Computed values

ε-dititanium nitride by r²SCAN -> conventional cell volume (Z = 2) 73.62 Å³
CsKGa2Pb2 (space group P4mm) by PET-MAD-S 1.6 (machine-learned potential) (remark: doubtful: it relaxed to a cell whose proportions differ from the given one's by over 8%) -> conventional cell volume 209.7 Å³, number of atoms in the cell 6
K2YGaTe4 (space group P-1) by r²SCAN -> conventional cell volume (Z = 2) 581.1 Å³
Mo2CrB2 (space group P4/mbm) by r²SCAN -> conventional cell volume 105.8 Å³, number of formula units Z 2
Ba2AgGa3 (space group Fmmm) by r²SCAN -> conventional cell volume 1404 Å³, number of atoms in the cell 48
CdHg4S2Se3 (space group R3m) by PET-OMAD-S (machine-learned potential) -> conventional cell volume (hexagonal axes) 817.5 Å³, number of formula units Z 3
V6SiC3 (space group P21/m) by r²SCAN -> conventional cell volume (20 atoms) 216.2 Å³, volume per atom 10.81 Å³
MnCoSn2 (space group P6/mmm) by PBEsol -> conventional cell volume 205.6 Å³, number of atoms in the cell 12, volume per atom 17.14 Å³
LaCuO2 (space group C2/m) by MACE-MPA-0+D3(BJ) (machine-learned potential) -> conventional cell volume 144.4 Å³, number of formula units Z 2
Y6Al2CH (space group Fm-3m) by r²SCAN -> conventional cell volume 897.2 Å³, number of atoms in the cell 40
RbLiHg2Br6 (space group P1) by r2SCAN+rVV10 -> conventional cell volume (10 atoms) 327.2 Å³, volume per atom 32.72 Å³
KGeTaO5 (space group P-1) by r²SCAN -> conventional cell volume 214.6 Å³, number of formula units Z 2
RaMn2Cm2O7 (space group I4/mmm) by r2SCAN+U -> conventional cell volume (24 atoms) 317.3 Å³
Bi3Se4 (space group R-3m) by r2SCAN+rVV10 -> conventional cell volume (hexagonal axes, 21 atoms) 612.1 Å³
Mn3Sb2S6 (space group Cmc21) by r2SCAN+rVV10 -> conventional cell volume (44 atoms) 904.6 Å³, volume per atom 20.56 Å³
MoGa2 (space group Fddd) by PBE0 -> conventional cell volume 361.7 Å³, number of atoms in the cell 24